Formula, Theory, Result
film of P42/nmc hafnium oxide (001) on P3121 tellurium(10-10), r²SCAN+rVV10 with HSE06 band edges, valence-band edge of HfO2 above that of Te -3.63 eV; conduction-band edge of HfO2 above that of Te 2.26 eV
film of F-43m aluminum phosphide (110) on Pnma yttrium fluoride (010), r²SCAN+rVV10 with HSE06 band edges, valence-band edge of AlP above that of YF3 5.66 eV; conduction-band edge of AlP above that of YF3 -2.39 eV
film of R-3m strontium cyanamide (11-20) on C2/m magnesium molybdate (010), r²SCAN+rVV10 with HSE06 band edges, valence-band edge of SrCN2 above that of MgMoO4 2.01 eV; conduction-band edge of SrCN2 above that of MgMoO4 1.31 eV
film of Imma silicon triboride (110) on Cmce LaOS(110), r²SCAN+rVV10 with HSE06 band edges, valence-band edge of SiB3 above that of LaOS 0.99 eV; conduction-band edge of SiB3 above that of LaOS 0.67 eV
film of F-43m boron nitride (110) on Fm-3m barium telluride (100), r²SCAN+rVV10 with HSE06 band edges, valence-band edge of BN above that of BaTe -2.73 eV; conduction-band edge of BN above that of BaTe 1.01 eV
film of P-4m2 Ga2AsP(112) [zincblende (110)] on Pna21 magnesium germanium nitride (010), r²SCAN+rVV10 with HSE06 band edges, valence-band edge of Ga2AsP above that of MgGeN2 1.81 eV; conduction-band edge of Ga2AsP above that of MgGeN2 -0.595 eV
film of Fm-3m hafnium oxide (110) on Ima2 dicalcium aluminate (010), r²SCAN+rVV10 with HSE06 band edges, valence-band edge of HfO2 above that of Ca2Al2O5 -0.17 eV; conduction-band edge of HfO2 above that of Ca2Al2O5 -0.02 eV
film of Fm-3m sodium chloride (100) on I-42d magnesium silicon arsenide (001), r²SCAN+rVV10 with HSE06 band edges, valence-band edge of NaCl above that of MgSiAs2 -2.65 eV; conduction-band edge of NaCl above that of MgSiAs2 2.28 eV
Fm-3m MgO(100) on Pm-3m Ca3BiN(100), r²SCAN+rVV10 with HSE06 band edges, valence-band edge of MgO above that of Ca3BiN -4.57 eV; conduction-band edge of MgO above that of Ca3BiN 1.41 eV
film of F-43m cadmium sulfide (110) on R-3m strontium nitride iodide (10-14), r²SCAN+rVV10 with HSE06 band edges, valence-band edge of CdS above that of Sr2NI -1.18 eV; conduction-band edge of CdS above that of Sr2NI -1.87 eV
film of P4/nmm AgLaOS(001) on Fd-3m germanium(100), r²SCAN+rVV10 with HSE06 band edges, valence-band edge of AgLaOS above that of Ge -1.25 eV; conduction-band edge of AgLaOS above that of Ge 0.476 eV
film of P21 HZO(001) [ferroelectric hafnia (100)] on P-3m1 GST(0001), r²SCAN+rVV10 with HSE06 band edges, valence-band edge of HfZrO4 above that of Ge2Sb2Te5 -4.01 eV; conduction-band edge of HfZrO4 above that of Ge2Sb2Te5 1.38 eV